{"compound": "V2Os3", "space_group": "I4/mmm", "method": "HSE06", "cell volume [Å³]": 136.7, "number of formula units Z": 2}
{"compound": "Fe3Zn", "space_group": "Immm", "method": "PBEsol", "unit cell volume (Z = 2) [Å³]": 92.60}
{"compound": "Rb3InO3", "space_group": "C2/m", "method": "r²SCAN", "cell volume V (28 atoms) [Å³]": 619.9}
{"compound": "Fe2CoGe", "space_group": "F-43m", "method": "revTPSS", "unit-cell volume [Å³]": 179.6, "number of formula units Z": 4}
{"compound": "KLiSn4Cl10", "space_group": "I422", "method": "MACE-MPA-0 (machine-learned potential)", "conventional cell volume (32 atoms) [Å³]": 927.5}
{"compound": "MgCdZnSe2S", "space_group": "P21", "method": "r²SCAN", "unit-cell volume (12 atoms) [Å³]": 295.4}
{"compound": "CuSbPCl", "space_group": "P3m1", "method": "r2SCAN+D3(BJ)", "cell volume (4 atoms) [Å³]": 83.62}
{"compound": "CaTi2O4", "space_group": "Cmcm", "method": "PBEsol", "volume of the unit cell (28 atoms) [Å³]": 294.2}
{"compound": "SrZn2As2", "space_group": "P-3m1", "method": "r²SCAN", "unit cell volume (Z = 1) [Å³]": 111.9}
{"compound": "CdMn(CO3)2", "space_group": "R-3", "method": "r2SCAN+U", "unit cell volume (hexagonal axes) [Å³]": 326.7, "number of formula units Z": 3}
{"compound": "HfHgSe2", "space_group": "P3m1", "method": "PET-OMat-S (machine-learned potential)", "conventional cell volume (4 atoms) [Å³]": 128.1, "volume per atom [Å³]": 32.03}
{"compound": "ordered Na0.5Li0.5EuAs", "space_group": "Ibam", "method": "r²SCAN", "cell volume [Å³]": 582.5, "number of atoms in the cell": 24}
{"compound": "NaAu3ZrTe4", "space_group": "P-43m", "method": "r²SCAN", "unit cell volume (9 atoms) [Å³]": 280.3}
{"compound": "iridium disulfide", "space_group": "R-3m", "method": "r2SCAN+D3(BJ)", "conventional cell volume (hexagonal axes) [Å³]": 167.4, "number of atoms in the cell": 9}
{"compound": "Rb2AcUS4", "space_group": "P2/m", "method": "r2SCAN+rVV10", "conventional cell volume (Z = 1) [Å³]": 245.2}
{"compound": "LiVWO6", "space_group": "P-1", "method": "r2SCAN+rVV10", "unit cell volume [Å³]": 205.7, "number of atoms in the cell": 18}